First-principles data

Tb2OSeF2 (space group P63/m) by r2SCAN -> electron occupation of the 5d subshell per terbium atom 1.3, barycentre of the filled part of the Tb 5d band referenced to the valence band edge Ev -3.87 eV, electron occupation of the 2p subshell per oxygen atom 4.9, barycentre of the filled part of the O 2p band referenced to the valence band edge Ev -2.91 eV, electron occupation of the 4p subshell per selenium atom 4.8, barycentre of the filled part of the Se 4p band referenced to the valence band edge Ev -1.28 eV
tetragonal Y3Cu2Au (space group P4/mmm) by r2SCAN -> electron occupation of the 4d subshell per yttrium atom 2.2, barycentre of the filled part of the Y 4d band referenced to the Fermi energy -2.10 eV, electron occupation of the 3d subshell per copper atom 9.7, barycentre of the filled part of the Cu 3d band referenced to the Fermi energy -3.09 eV, electron occupation of the 5d subshell per gold atom 9.6, barycentre of the filled part of the Au 5d band referenced to the Fermi energy -5.17 eV